Computed values

r2SCAN meta-GGA gives Co2PtSi2 (space group P4/mbm, #127) a conventional cell volume of 116.6 Å³ and a number of atoms in the cell of 10.
r2SCAN+rVV10 predicts that ScZn2Ga2 (space group I4/mmm, #139) has a conventional cell volume of 166.1 Å³, a number of atoms in the cell of 10 and a volume per atom of 16.61 Å³.
DFT (PBEsol) predicts that Cs6Sn2BiSb5 (space group P1, #1) (remark: doubtful: it relaxed to a cell whose proportions differ from the given one's by over 8%) has a conventional cell volume (14 atoms) of 614.6 Å³.
DFT (PBEsol) predicts that RbScHgBr6 (space group P312, #149) has a conventional cell volume (9 atoms) of 323.5 Å³ and a volume per atom of 35.94 Å³.
PET-OMat-S (machine-learned potential) gives Cs2IBr (space group P4/mmm) a conventional cell volume (4 atoms) of 224.1 Å³.
r2SCAN meta-GGA predicts that ordered Ga0.2In0.8As (space group Cm, #8) has a conventional cell volume (20 atoms) of 545.4 Å³.
B3LYP gives In4Al2AsPSb4 (space group C2, #5) a conventional cell volume (24 atoms) of 756.1 Å³ and a volume per atom of 31.50 Å³.
DFT (PBEsol) gives NbCoNiSi2 (space group I-4m2, #119) a conventional cell volume of 125.6 Å³ and a number of formula units Z of 2.
DFT (PBEsol) gives Ru3CN2 (space group Amm2) a conventional cell volume (Z = 2) of 123.9 Å³ and a volume per atom of 10.32 Å³.
r2SCAN meta-GGA gives PdAg3 (space group Pm-3m, #221) a conventional cell volume (Z = 1) of 66.40 Å³ and a volume per atom of 16.60 Å³.
HSE06 hybrid DFT predicts that barium molybdate(VI) (space group I41/amd, #141) has a conventional cell volume (24 atoms) of 459.1 Å³.
r2SCAN meta-GGA gives LiAgIn2Se4 (space group Fmm2, #42) a conventional cell volume of 865.0 Å³, a number of formula units Z of 4 and a volume per atom of 27.03 Å³.
r2SCAN meta-GGA predicts that La4CuIn3 (space group P4/mmm, #123) has a conventional cell volume of 233.2 Å³ and a number of atoms in the cell of 8.
MACE-MPA-0 (machine-learned potential) predicts that Al2H3P3O9 (space group P63/m, #176) has a conventional cell volume of 400.5 Å³ and a number of atoms in the cell of 34.
HSE06 hybrid DFT predicts that HfNiSi2 (space group P21/m, #11) has a conventional cell volume of 113.8 Å³, a number of atoms in the cell of 8 and a volume per atom of 14.23 Å³.
PET-OMat-S (machine-learned potential) predicts that YBiSc8Ga2N12 (space group C2/m) has a conventional cell volume of 581.9 Å³, a number of formula units Z of 2 and a volume per atom of 12.12 Å³.